DFT results

Within r2SCAN meta-GGA, tetragonal Nb2Ga (space group I4/mcm) is found to have a Nb 4d partial density of states at the Fermi level per eV per Nb atom of 0.70, a Ga 4s partial density of states at the Fermi level per eV per Ga atom of 0.007 and a Ga 4p partial density of states at the Fermi level per eV per Ga atom of 0.096.
tetragonal Mg2Ni2AgZn5 (space group P4/mbm) was studied in r2SCAN meta-GGA, where its Ni 3d partial density of states at the Fermi level per eV per Ni atom equals 0.49, its Ag 4d partial density of states at the Fermi level per eV per Ag atom equals 0.051 and its Zn 3d partial density of states at the Fermi level per eV per Zn atom equals 0.008.
Within r2SCAN meta-GGA, tetragonal Ca2Pt3Ga4Ge (space group P-4m2) is found to have a Ca 3d partial density of states at the Fermi level per eV per Ca atom of 0.36, a Pt 5d partial density of states at the Fermi level per eV per Pt atom of 0.28, a Ga 4s partial density of states at the Fermi level per eV per Ga atom of 0.062, a Ga 4p partial density of states at the Fermi level per eV per Ga atom of 0.44, a Ge 4s partial density of states at the Fermi level per eV per Ge atom of 0.079 and a Ge 4p partial density of states at the Fermi level per eV per Ge atom of 0.26.
monoclinic CoCr2Te4 (space group C2/m) was studied in r2SCAN meta-GGA, where its Co 3d partial density of states at the Fermi level per eV per Co atom equals 0.49, its Cr 3d partial density of states at the Fermi level per eV per Cr atom equals 0.17, its Te 5s partial density of states at the Fermi level per eV per Te atom equals 0.012 and its Te 5p partial density of states at the Fermi level per eV per Te atom equals 0.30.
Within r2SCAN meta-GGA, hexagonal Sc6PdGe2 (space group P-62m) is found to have a Sc 3d partial density of states at the Fermi level per eV per Sc atom of 0.64, a Pd 4d partial density of states at the Fermi level per eV per Pd atom of 0.15, a Ge 4s partial density of states at the Fermi level per eV per Ge atom of 0.010 and a Ge 4p partial density of states at the Fermi level per eV per Ge atom of 0.16.
hexagonal ScCoSb (space group P-62m) was studied in r2SCAN meta-GGA, where its Sc 3d partial density of states at the Fermi level per eV per Sc atom equals 0.23, its Co 3d partial density of states at the Fermi level per eV per Co atom equals 0.21, its Sb 5s partial density of states at the Fermi level per eV per Sb atom equals 0.003 and its Sb 5p partial density of states at the Fermi level per eV per Sb atom equals 0.040.
Within r2SCAN meta-GGA, tetragonal La2Pd3Al4Si (space group P-4m2) is found to have a La 5d partial density of states at the Fermi level per eV per La atom of 1.01, a La 4f partial density of states at the Fermi level per eV per La atom of 0.086, a Pd 4d partial density of states at the Fermi level per eV per Pd atom of 0.20, an Al 3p partial density of states at the Fermi level per eV per Al atom of 0.59 and a Si 3p partial density of states at the Fermi level per eV per Si atom of 0.21.
Within r2SCAN meta-GGA, tetragonal VPd12Ag3 (space group P4/mmm) is found to have a V 3d partial density of states at the Fermi level per eV per V atom of 1.53, a Pd 4d partial density of states at the Fermi level per eV per Pd atom of 1.16 and an Ag 4d partial density of states at the Fermi level per eV per Ag atom of 0.089.
Within r2SCAN meta-GGA, tetragonal Pt12AlSn3 (space group P4/mmm) is found to have a Pt 5d partial density of states at the Fermi level per eV per Pt atom of 0.44, an Al 3p partial density of states at the Fermi level per eV per Al atom of 0.021, a Sn 5s partial density of states at the Fermi level per eV per Sn atom of 0.00 and a Sn 5p partial density of states at the Fermi level per eV per Sn atom of 0.037.
tetragonal Hf2CN (space group P4/mmm) was studied in r2SCAN meta-GGA, where its Hf 5d partial density of states at the Fermi level per eV per Hf atom equals 0.29, its C 2p partial density of states at the Fermi level per eV per C atom equals 0.12 and its N 2p partial density of states at the Fermi level per eV per N atom equals 0.087.
Within r2SCAN meta-GGA, Ca5Au (space group Pnma) is found to have a Ca 3d partial density of states at the Fermi level per eV per Ca atom of 0.73 and an Au 5d partial density of states at the Fermi level per eV per Au atom of 0.031.
Within r2SCAN meta-GGA, monoclinic Pt7Al3 (space group C2/m) is found to have a Pt 5d partial density of states at the Fermi level per eV per Pt atom of 0.38 and an Al 3p partial density of states at the Fermi level per eV per Al atom of 0.16.
hexagonal Cs6NbP4 (space group P63mc) was studied in r²SCAN+rVV10, where its Nb 4d partial density of states at the Fermi level per eV per Nb atom equals 0.030 and its P 3p partial density of states at the Fermi level per eV per P atom equals 1.63.
Within r2SCAN meta-GGA, orthorhombic Mg2CoRuP2 (space group Ibam) is found to have a Co 3d partial density of states at the Fermi level per eV per Co atom of 0.61, a Ru 4d partial density of states at the Fermi level per eV per Ru atom of 0.77 and a P 3p partial density of states at the Fermi level per eV per P atom of 0.34.
Within r2SCAN meta-GGA, cubic Nb6RuAl (space group Pm-3) is found to have a Nb 4d partial density of states at the Fermi level per eV per Nb atom of 0.76, a Ru 4d partial density of states at the Fermi level per eV per Ru atom of 0.25 and an Al 3p partial density of states at the Fermi level per eV per Al atom of 0.14.
monoclinic Zn2NiPaO6 (space group C2/c) was studied in r²SCAN+U, where its Zn 3d partial density of states at the Fermi level per eV per Zn atom equals 0.016, its Ni 3d partial density of states at the Fermi level per eV per Ni atom equals 0.088, its Pa 6d partial density of states at the Fermi level per eV per Pa atom equals 0.003, its Pa 5f partial density of states at the Fermi level per eV per Pa atom equals 0.022 and its O 2p partial density of states at the Fermi level per eV per O atom equals 0.073.
Within r²SCAN+U, monoclinic TlPu2F8 (space group C2/m) is found to have a Tl 6s partial density of states at the Fermi level per eV per Tl atom of 0.002, a Tl 6p partial density of states at the Fermi level per eV per Tl atom of 0.004, a Pu 6d partial density of states at the Fermi level per eV per Pu atom of 0.025, a Pu 5f partial density of states at the Fermi level per eV per Pu atom of 3.82 and a F 2p partial density of states at the Fermi level per eV per F atom of 0.046.
Within r2SCAN meta-GGA, monoclinic Sr2AgZn3 (space group Cm) is found to have a Sr 4d partial density of states at the Fermi level per eV per Sr atom of 0.92, an Ag 4d partial density of states at the Fermi level per eV per Ag atom of 0.038 and a Zn 3d partial density of states at the Fermi level per eV per Zn atom of 0.006.
Within r2SCAN meta-GGA, orthorhombic Nb3SiC (space group Cmcm) is found to have a Nb 4d partial density of states at the Fermi level per eV per Nb atom of 0.63, a Si 3p partial density of states at the Fermi level per eV per Si atom of 0.081 and a C 2p partial density of states at the Fermi level per eV per C atom of 0.11.
Within r2SCAN meta-GGA, orthorhombic MgGaSi (space group Pnma) is found to have a Ga 4s partial density of states at the Fermi level per eV per Ga atom of 0.14, a Ga 4p partial density of states at the Fermi level per eV per Ga atom of 0.21 and a Si 3p partial density of states at the Fermi level per eV per Si atom of 0.21.
Within r2SCAN meta-GGA, tetragonal EuGa4 (space group I4/mmm) is found to have a Eu 5d partial density of states at the Fermi level per eV per Eu atom of 0.17, a Eu 4f partial density of states at the Fermi level per eV per Eu atom of 0.34, a Ga 4s partial density of states at the Fermi level per eV per Ga atom of 0.042 and a Ga 4p partial density of states at the Fermi level per eV per Ga atom of 0.16.
Within r2SCAN meta-GGA, La2Rh4GaGe3 (space group P-4m2) is found to have a La 5d partial density of states at the Fermi level per eV per La atom of 0.86, a La 4f partial density of states at the Fermi level per eV per La atom of 0.10, a Rh 4d partial density of states at the Fermi level per eV per Rh atom of 0.55, a Ga 4s partial density of states at the Fermi level per eV per Ga atom of 0.050, a Ga 4p partial density of states at the Fermi level per eV per Ga atom of 0.58 and a Ge 4s partial density of states at the Fermi level per eV per Ge atom of 0.047.
TiNiPdZn (space group I-4m2) was studied in r2SCAN meta-GGA, where its Ti 3d partial density of states at the Fermi level per eV per Ti atom equals 0.53, its Ni 3d partial density of states at the Fermi level per eV per Ni atom equals 0.23, its Pd 4d partial density of states at the Fermi level per eV per Pd atom equals 0.10 and its Zn 3d partial density of states at the Fermi level per eV per Zn atom equals 0.004.
CuIn2SbO6 (space group R3) was studied in r2SCAN meta-GGA, where its Cu 3d partial density of states at the Fermi level per eV per Cu atom equals 1.09, its In 5s partial density of states at the Fermi level per eV per In atom equals 0.005, its In 5p partial density of states at the Fermi level per eV per In atom equals 0.003, its Sb 5s partial density of states at the Fermi level per eV per Sb atom equals 0.002, its Sb 5p partial density of states at the Fermi level per eV per Sb atom equals 0.002 and its O 2p partial density of states at the Fermi level per eV per O atom equals 0.027.
Within r2SCAN meta-GGA, rhombohedral Dy2PtAl6Si4 (space group R-3m) is found to have a Dy 5d partial density of states at the Fermi level per eV per Dy atom of 0.40, a Pt 5d partial density of states at the Fermi level per eV per Pt atom of 0.077, an Al 3p partial density of states at the Fermi level per eV per Al atom of 0.13 and a Si 3p partial density of states at the Fermi level per eV per Si atom of 0.12.
orthorhombic CaLaSb4 (space group Cmmm) was studied in r²SCAN+rVV10, where its Ca 3d partial density of states at the Fermi level per eV per Ca atom equals 0.12, its La 5d partial density of states at the Fermi level per eV per La atom equals 0.24, its La 4f partial density of states at the Fermi level per eV per La atom equals 0.10, its Sb 5s partial density of states at the Fermi level per eV per Sb atom equals 0.029 and its Sb 5p partial density of states at the Fermi level per eV per Sb atom equals 0.30.
Within r2SCAN meta-GGA, TiTaAl6 (space group P4/mmm) is found to have a Ti 3d partial density of states at the Fermi level per eV per Ti atom of 0.83, a Ta 5d partial density of states at the Fermi level per eV per Ta atom of 0.56 and an Al 3p partial density of states at the Fermi level per eV per Al atom of 0.079.
orthorhombic Rh5Zn3 (space group Cmmm) was studied in r2SCAN meta-GGA, where its Rh 4d partial density of states at the Fermi level per eV per Rh atom equals 1.22 and its Zn 3d partial density of states at the Fermi level per eV per Zn atom equals 0.019.
monoclinic La6As3Te2Se (space group C2/m) was studied in r²SCAN+rVV10, where its La 5d partial density of states at the Fermi level per eV per La atom equals 0.64, its La 4f partial density of states at the Fermi level per eV per La atom equals 0.10, its As 4s partial density of states at the Fermi level per eV per As atom equals 0.002, its As 4p partial density of states at the Fermi level per eV per As atom equals 0.062, its Te 5s partial density of states at the Fermi level per eV per Te atom equals 0.002 and its Te 5p partial density of states at the Fermi level per eV per Te atom equals 0.070.
Within r2SCAN meta-GGA, tetragonal CaZrMn4Si4 (space group P4/mmm) is found to have a Ca 3d partial density of states at the Fermi level per eV per Ca atom of 0.16, a Zr 4d partial density of states at the Fermi level per eV per Zr atom of 0.43, a Mn 3d partial density of states at the Fermi level per eV per Mn atom of 0.56 and a Si 3p partial density of states at the Fermi level per eV per Si atom of 0.10.
Within r2SCAN meta-GGA, cubic Zr3Al (space group Pm-3m) is found to have a Zr 4d partial density of states at the Fermi level per eV per Zr atom of 0.75 and an Al 3p partial density of states at the Fermi level per eV per Al atom of 0.20.
Within r2SCAN meta-GGA, monoclinic Sr2PdIn3 (space group Cm) is found to have a Sr 4d partial density of states at the Fermi level per eV per Sr atom of 0.29, a Pd 4d partial density of states at the Fermi level per eV per Pd atom of 0.13, an In 5s partial density of states at the Fermi level per eV per In atom of 0.039 and an In 5p partial density of states at the Fermi level per eV per In atom of 0.30.